DFT results

When FeMnAs₄ in P2/m, No. 10 is calculated with rVV10, the density of states within about 0.4 eV of the Fermi level is 0.443 states/eV per atom, the spin polarisation near the Fermi level is -52.41 % and the largest spin moment on one atom is 1.090 μB.
We ran mTASK on Al₂In₄N₅Sb in P3m1, No. 156 (remark: doubtful) and found that its density of states within about 0.4 eV of the Fermi level is 0.109 states/eV per atom.
We ran DFT (PBEsol) on ordered Hf₁.₅Zr₁.₅AlC in Cm, No. 8 and found that its density of states within about 0.4 eV of the Fermi level is 0.656 states/eV per atom and its energy of mixing from Zr3AlC and Hf3AlC in the Cmcm structure is 0.651 meV/atom.
When Au₉CrSc₂ in P4/mmm, No. 123 is calculated with LAK, the density of states within about 0.4 eV of the Fermi level is 0.551 states/eV per atom, the spin polarisation near the Fermi level is 2.96 % and the largest spin moment on one atom is 4.039 μB.